Calculated properties

With r2SCAN+D3(BJ), we obtain for YLu₂F₃Br₆ (C2/m, #12) (+1% axial strain in the [001] direction) a lowest optical phonon at the zone centre (negative if imaginary) of 40.82 cm⁻¹.
Calculations on fluorite-type PtSn₂ (Fm-3m, #225) ((111)-plane biaxial strain: -1%) with optB88-vdW yield a lowest optical phonon at the zone centre (negative if imaginary) of 110.1 cm⁻¹.
With r²SCAN, we obtain for MgHg₄STe₄ (I-4m2, #119) a lowest optical phonon at the zone centre (negative if imaginary) of 10.34 cm⁻¹.
Calculations on HfPdMn (I4mm, #107) with PBEsol (remark: not the ground state) yield a lowest optical phonon at the zone centre (negative if imaginary) of 136.6 cm⁻¹.
With PBEsol, we obtain for Pd7Ga (Fm-3m) a lowest optical phonon at the zone centre (negative if imaginary) of 61.93 cm⁻¹, an electron-phonon coupling constant λ of 0.287 and an electrons' mean free path at 300 K of 5.712 nm.
With SevenNet-0 (machine-learned potential), we obtain for LaIrAl3 (I4mm) (on the lattice of LaIrGa3) a lowest optical phonon at the zone centre (negative if imaginary) of 62.20 cm⁻¹.
Calculations on CdHg3SSeTe2 (Cm) with Stillinger-Weber (force field) yield a lowest optical phonon at the zone centre (negative if imaginary) of 61.31 cm⁻¹.
With PET-OMat-S (machine-learned potential), we obtain for tetragonal Pt₂Si a lowest optical phonon at the zone centre (negative if imaginary) of 131.9 cm⁻¹.
With PET-MAD-S 1.6 (machine-learned potential), we obtain for K₂SnBr₄ (C2/m, #12) a lowest optical phonon at the zone centre (negative if imaginary) of 41.39 cm⁻¹.
With PBEsol, we obtain for In₃AlP₃As (R3m, #160) (constrained to the In₃AlP₃Sb lattice) a lowest optical phonon at the zone centre (negative if imaginary) of 64.06 cm⁻¹.
With rVV10, we obtain for AlCl₂I (C2/m, #12) (constrained to the GaCl₂I lattice) a lowest optical phonon at the zone centre (negative if imaginary) of 37.27 cm⁻¹.
Calculations on Pd3Ag (Pm-3m) with PBEsol yield a lowest optical phonon at the zone centre (negative if imaginary) of 146.6 cm⁻¹, an electron-phonon coupling constant λ of 0.238 and an electrons' mean free path at 300 K of 19.22 nm.